DFT results

Calculations on Cu2CdGeTe2Se2 in No. 5 with r2SCAN+rVV10 yield a shortest Cu–Se bond length of 2.40 Å, a shortest Ge–Se bond length of 2.42 Å, a shortest Cu–Te bond length of 2.56 Å and a shortest Cd–Se bond length of 2.66 Å.
Calculations on Fm-3m Ag(100) on Im-3 IrP3(100) with r2SCAN+rVV10 with HSE06 band edges (remark: this method failed a lab check: a barrier's change between two metals on one substrate) yield an n-type Schottky barrier of 0.899 eV and a p-type Schottky barrier of -0.204 eV.
With r2SCAN with HSE06 band edges, we obtain for Zr on Sc's site in ScF3 in Pm-3m a zero-phonon line for hole capture in charge state 0 of 7.68 eV, a Franck–Condon shift for hole capture at charge 0 of 1.13 eV, an average phonon energy for hole capture in charge state 0 of 81 meV, a lower limit of the Huang-Rhys parameter for hole capture at q = 0 of 14.0, a classical activation barrier to radiationless hole capture at a centre of charge 0 of 9.49 eV and a PL band maximum ħω_max for radiative capture of a VBM hole in charge state 0 of 6.55 eV.
Calculations on SrZnSnBi in No. 139 with DFT (r2SCAN) yield a density ρ of 6.81 g/cm³, a decomposition energy ΔEd (compound minus competing phases) of 122 meV atom⁻¹, a cohesion energy of 2.63 eV/atom and a DOS(EF) of 0.25 per eV per atom.
With r2SCAN+rVV10 with HSE06 band edges, we obtain for Cmc21 K2S3(010) on P63mc CdSe(11-20) a barrier height for holes going from K2S3 to CdSe of 0.386 eV and a barrier height for electrons going from CdSe to K2S3 of 1.30 eV.
With r2SCAN with HSE06 band edges, we obtain for a silver self-interstitial in AgIn(SO4)2 in No. 12 a (+/-) thermodynamic transition level above the valence band edge of 3.03 eV and a (+/-) thermodynamic transition level below the conduction band edge of 1.28 eV.
With DFT (r2SCAN), we obtain for CsAg2VO4 in No. 121 an energy separation between the two highest valence bands of 0.41 eV.
With r2SCAN+SOC, we obtain for electrons in Ag2ZnGeSe4 in I-4 (remark: The undoped crystal's own electrons and holes change the coefficient by 10 μV/K or more up to 10¹⁸ per cm³ at 900 K, and the second set's often at heavier doping and lower temperature too. Those values hang on the gap, and on giving electrons and holes the same relaxation time. r2SCAN usually makes a gap too narrow. HSE06 gives these bands a gap of 1.23 eV) a maximum PF/τ at 900 K with a Seebeck coefficient of at least 100 μV/K in magnitude of 6.0 ×10¹⁰ W/(m K² s).
With DFT (r2SCAN), we obtain for BaSr14La in No. 123 a Ba 5p PDOS per atom integrated over occupied states of 6.0, an EF-referenced center of mass of the occupied Ba 5p partial DOS of -14.70 eV, a La 5d PDOS per atom integrated over occupied states of 2.6, an EF-referenced center of mass of the occupied La 5d partial DOS of -0.79 eV, a La 4f PDOS per atom integrated over occupied states of 0.1 and an EF-referenced center of mass of the occupied La 4f partial DOS of -0.38 eV.
With r2SCAN+rVV10, we obtain for Th3IrTe2 in No. 12 a weighted surface energy of the Wulff shape of 1.08 J/m2, a relative area of the most exposed facet family in the Wulff construction of 35 %, a degree of flatness of the equilibrium particle shape of 1.13, an equilibrium crystal shape (ECS) elongation of 1.01, a sphericity Ψ of the equilibrium particle shape of 0.92 and a formation energy at a particle size of 5 nm of -1.018 eV/atom.
Calculations on interstitial H in příbramite (CuSbSe2) in Pnma (in the growth that favours it most) with r2SCAN+rVV10 with HSE06 band edges yield a formation energy at the VBM for charge state +1 of 1.02 eV and a formation energy at the VBM for charge state -1 of 2.28 eV.
Calculations on Y2MnCoSi2C(20-1) surface in No. 8 (top layer Si, then Mn) with DFT (r2SCAN) yield a WF of 4.75 eV.
Calculations on HgUO4 in Cmmm with hybrid DFT (HSE06) yield a calculated bandgap energy of 3.47 eV.
With DFT (r2SCAN), we obtain for CuZn3InS5 in No. 1 (remark: signs depend on the cell's orientation) a SHG tensor component d11 of 7.09 pm/V, a SHG tensor component d32 of -6.24 pm/V, a SHG tensor component d31 of 3.10 pm/V, a SHG tensor component d33 of -1.99 pm/V, a SHG tensor component d16 of 1.32 pm/V and a SHG tensor component d13 of -1.10 pm/V.
With DFT (r2SCAN), we obtain for Ti4InC2As in P-6m2 a zz component of the In electric-field-gradient tensor in its principal axis system of -24.2 ×10²¹ V/m², an asymmetry parameter η of the In EFG tensor of 0.00, a magnitude of e²qQ/h at the In site of 451 MHz, a highest zero-field quadrupole resonance frequency of the In nuclei of 75.2 MHz, a zz component of the C electric-field-gradient tensor in its principal axis system of 0.21 ×10²¹ V/m² and an asymmetry parameter η of the C EFG tensor of 0.00.
With hybrid DFT (HSE06), we obtain for ZrPt6Al in No. 123 a heat of formation of -1.05 eV/atom.
With DFT (r2SCAN), we obtain for Li3Ca2TaSe6 in C2/m a hole effective mass at 4° from the c* axis of 0.30 m_0, a hole effective mass along the b axis of 2.0 m_0 and a hole effective mass at 4 degrees from the crystallographic a direction of 2.2 m_0.
With r2SCAN+rVV10, we obtain for Cu3Au(111) on V-ended V2AlC(0001) (211 MAX structure) a work of separation W_sep of 4.01 J/m2, a min(W_sep, 2γ_metal) of 3.26 J/m2, a Young contact angle θY of 0 degrees and a film–substrate separation of 2.21 Å.
With r2SCAN+rVV10, we obtain for RbCeSe2 in No. 166 a Pugh ratio (K/G) of 1.70, a P-wave velocity VP of 3.69 km s⁻¹, a vt of 2.12 km s⁻¹, an average elastic wave velocity vm of 2.35 km s⁻¹, a Debye temp. of 218 K and a minimum lattice thermal conductivity κ_min of 0.43 W m⁻¹ K⁻¹.
With DFT (r2SCAN), we obtain for La5CuBi3(10-10) surface in No. 193 a surface formation energy of 0.69 J/m2.
Calculations on LiCa3AlAs2S2 in No. 14 with r2SCAN+rVV10 yield a cell volume per atom of 21.8 Å³ per atom.
With PET-MAD-S 1.6 (machine-learned potential), we obtain for BaSn2S3 in P-3m1 a bulk modulus B of 48 GPa.
Calculations on the In 3d5/2 XPS peak of KInO in No. 12 with hybrid DFT (HSE06) yield a VBM-referenced binding energy (BE) of 441.77 eV.
Calculations on holes in BiRuTe in P21/c with r2SCAN+SOC (remark: The undoped crystal's own electrons and holes change the coefficient by 10 μV/K or more up to 10¹⁹ per cm³ at 600 K and up to 10²⁰ at 900 K, and the second set's often at heavier doping and lower temperature too. Those values, of which some even have their sign reversed, hang on the gap, and on giving electrons and holes the same relaxation time. r2SCAN usually makes a gap too narrow. HSE06 gives these bands a gap of 0.76 eV) yield a maximum PF/τ at 300 K of 9.9 ×10¹⁰ W/(m K² s), a maximum PF/τ at 600 K of 26 ×10¹⁰ W/(m K² s) and a maximum PF/τ at 900 K of 35 ×10¹⁰ W/(m K² s).